First-principles data

NbZn2Al intermetallic (P4/mmm) (spin-orbit: if heavy) was studied in r2SCAN meta-GGA, where its resistivity at 300 K of a square wire 8 nm wide in r2SCAN, with any correction for spin-orbit coupling equals 29.3 μΩ cm.
BaAg intermetallic (Pnma) was studied in r2SCAN meta-GGA, where its resistivity at 300 K of a square wire 8 nm wide in r2SCAN, with any correction for spin-orbit coupling equals 64.7 μΩ cm, its Drude lifetime of the electrons at 300 K in r2SCAN, with any correction for spin-orbit coupling equals 14.2 fs, its phonon-limited resistivity at 77 K by Ziman's formula in r2SCAN, with any correction for spin-orbit coupling equals 12.01 μΩ cm, its plasma energy in r2SCAN, with any correction for spin-orbit coupling equals 2.58 eV, its rise of the phonon-limited resistivity with temperature at 300 K in r2SCAN, with any correction for spin-orbit coupling equals 0.338 % per K and its ratio of the highest to the lowest resistivity by direction equals 1.46.